{"formula": "CuIrSiS4", "sg": "Imma", "xc": "DFT (r2SCAN)", "energy above hull (E_hull) [meV atom⁻¹]": 0.0, "energy of cohesion [eV/atom]": 4.58, "crystallographic density Dx [g cm⁻³]": 5.88, "SOC-corrected formation energy [eV/atom]": -0.649}
{"formula": "FrRb₃Na₂Bi₂", "sg": "P3m1, No. 156", "xc": "r2SCAN+rVV10", "energy above hull (E_hull) [meV atom⁻¹]": 11, "crystallographic density Dx [g cm⁻³]": 4.43, "SOC-corrected formation energy [eV/atom]": -0.491, "Fermi-level DOS including spin-orbit effects [per eV per atom]": 0.011}
{"formula": "CaNiP₄O₁₂", "sg": "C2/c, No. 15", "xc": "r2SCAN+U", "energy above hull (E_hull) [meV atom⁻¹]": 2, "crystallographic density Dx [g cm⁻³]": 3.02}
{"formula": "Rb₂KCoH₆", "sg": "Fm3̄m, No. 225", "xc": "DFT (r2SCAN)", "energy above hull (E_hull) [meV atom⁻¹]": 0.0, "energy of cohesion [eV/atom]": 2.39, "crystallographic density Dx [g cm⁻³]": 3.13}
{"formula": "ScNbCo2Bi2", "sg": "Pmn21", "xc": "DFT (r2SCAN)", "energy above hull (E_hull) [meV atom⁻¹]": 57, "energy of cohesion [eV/atom]": 4.35, "crystallographic density Dx [g cm⁻³]": 9.82, "SOC-corrected formation energy [eV/atom]": -0.223}
{"formula": "NaZnCrCl₆", "sg": "P3̄1c, No. 163", "xc": "r2SCAN+U", "energy above hull (E_hull) [meV atom⁻¹]": 21, "crystallographic density Dx [g cm⁻³]": 2.87}
{"formula": "HfP2S6", "sg": "R3", "xc": "r2SCAN+rVV10", "energy above hull (E_hull) [meV atom⁻¹]": 0.0, "energy of cohesion [eV/atom]": 4.37, "crystallographic density Dx [g cm⁻³]": 3.43, "SOC-corrected formation energy [eV/atom]": -0.784}
{"formula": "Li₃NiIn₂O₆", "sg": "C2/m, No. 12", "xc": "r2SCAN+U", "energy above hull (E_hull) [meV atom⁻¹]": 47, "crystallographic density Dx [g cm⁻³]": 5.58}
{"formula": "BaCeW₂N₆", "sg": "Amm2, No. 38", "xc": "DFT (r2SCAN)", "energy above hull (E_hull) [meV atom⁻¹]": 0.0, "energy of cohesion [eV/atom]": 6.11, "crystallographic density Dx [g cm⁻³]": 8.61, "SOC-corrected formation energy [eV/atom]": -1.028}
{"formula": "CuCrO₂", "sg": "C2/m, No. 12", "xc": "r2SCAN+U", "energy above hull (E_hull) [meV atom⁻¹]": 0.0, "crystallographic density Dx [g cm⁻³]": 5.62}
{"formula": "Ba₂SrReO₆", "sg": "R3̄, No. 148", "xc": "DFT (r2SCAN)", "energy above hull (E_hull) [meV atom⁻¹]": 0.0, "energy of cohesion [eV/atom]": 5.74, "crystallographic density Dx [g cm⁻³]": 6.82, "SOC-corrected formation energy [eV/atom]": -2.695}
{"formula": "K₂Li₂PuO₄", "sg": "C2/m, No. 12", "xc": "DFT (r2SCAN)", "energy above hull (E_hull) [meV atom⁻¹]": 17, "energy of cohesion [eV/atom]": 4.51, "crystallographic density Dx [g cm⁻³]": 5.21, "SOC-corrected formation energy [eV/atom]": -2.364}
{"formula": "LaScS₃", "sg": "Pnma, No. 62", "xc": "DFT (r2SCAN)", "energy above hull (E_hull) [meV atom⁻¹]": 33, "energy of cohesion [eV/atom]": 5.72, "crystallographic density Dx [g cm⁻³]": 4.29}
{"formula": "CsZnGaBr4", "sg": "P21/m", "xc": "r2SCAN+rVV10", "energy above hull (E_hull) [meV atom⁻¹]": 53, "energy of cohesion [eV/atom]": 2.83, "crystallographic density Dx [g cm⁻³]": 4.30}
{"formula": "Ag2HgTcF8", "sg": "P2/m", "xc": "DFT (r2SCAN)", "energy above hull (E_hull) [meV atom⁻¹]": 15, "energy of cohesion [eV/atom]": 3.46, "crystallographic density Dx [g cm⁻³]": 5.82, "SOC-corrected formation energy [eV/atom]": -1.826}
{"formula": "C₉H₁₀BF₄NO₂", "sg": "P1̄, No. 2", "xc": "r2SCAN+rVV10", "energy above hull (E_hull) [meV atom⁻¹]": 154, "energy of cohesion [eV/atom]": 5.00, "crystallographic density Dx [g cm⁻³]": 1.66}